orthorhombic Mg14CoVO16 [Pmmm, No. 47]
functional: r2SCAN+U
bulk over shear modulus: 1.32
longitudinal sound speed: 9.34 km/s
transverse sound speed: 5.74 km/s
mean sound speed: 6.33 km/s
Debye temperature: 894 K
minimum lattice thermal conductivity: 2.6 W/(m K)